Simulation summary

Crystal  Space group  Functional  Result
ordered SrGa1.5Al0.5  P-6m2  DFT (LDA)  unit cell volume (6 atoms) 148.6 Å³
B2PAs  Pmc21  DFT-PBEsol  unit cell volume (8 atoms) 99.97 Å³
GaAl2InAs2PSb  Pm  M06-SX  unit cell volume 198.3 Å³; number of formula units Z 1
K2TlInSb2  Cm  LAK  unit cell volume 478.6 Å³; number of formula units Z 2; volume per atom 39.88 Å³
AlP (aluminium phosphide)  Cmc21  DFT-PBEsol  unit cell volume 163.8 Å³; number of atoms in the cell 8; volume per atom 20.47 Å³
Ta2W3Mo2  C2/m  DFT-r2SCAN  unit cell volume (14 atoms) 228.3 Å³; volume per atom 16.31 Å³
NaCl-type calcium telluride  -  DFT-PBEsol  unit cell volume 249.2 Å³; number of formula units Z 4
BaSbS2F  P-1  r²SCAN+rVV10  unit cell volume 500.6 Å³; number of atoms in the cell 20; volume per atom 25.03 Å³